Mo3AsP2 in R32 by PET-OMAD-S (machine-learned potential) -> volume of the conventional unit cell (hexagonal axes, Z = 3) 263.5 Å³, volume per atom 14.64 Å³
Co$_{3}$CuSn$_{6}$ in No. 156 by DFT (r2SCAN) -> volume of the conventional unit cell 188.2 Å³, number of atoms in the cell 10, volume per atom 18.82 Å³